Computed values

crystal; symmetry; method; result
SrClBr; P4/nmm; DFT-LDA; conventional cell volume (Z = 2) 171.3 Å³
Ac2O3; P-3m1; r²SCAN; "unit-cell volume 91.75 Å³; number of formula units Z 1"
CsCuSe; Cmcm; HSE; "volume of the conventional unit cell 525.2 Å³; number of atoms in the cell 12; volume per atom 43.77 Å³"
MgZnAs4; P2221; r²SCAN; "unit cell volume 544.8 Å³; number of atoms in the cell 24"